Computed values

When VMnRh4Ga2 in P4/mmm is calculated with r²SCAN, the absorptive part of the interband relative permittivity at 3 eV is 19 and the absorptive part of the interband relative permittivity at 5 eV is 8.9.